1. perovskite calcium zirconium sulfide (#62), interstitial hydrogen atom (Hᵢ): DFT-HSE06 (remark: further charges may be stable) (−1/+1) transition level above the valence band 1.97 eV, (−1/+1) transition level below the conduction band 0.06 eV